DFT results

## Na₃FeO₄ in Pmn2₁
MACE-MPA-0 (machine-learned potential) results
conventional cell volume: 212.4 Å³
number of atoms in the cell: 16
volume per atom: 13.27 Å³

## Ta₄NbC₅ in I4/m
r2SCAN results
conventional cell volume: 222.7 Å³
number of formula units Z: 2

## LaOsIrP₂ in P4/nmm
r2SCAN results
conventional cell volume (Z = 2): 170.1 Å³

## AlP in R3̄m
PET-OMat-S+D3(BJ) (machine-learned potential) results
conventional cell volume (hexagonal axes): 249.4 Å³
number of formula units Z: 6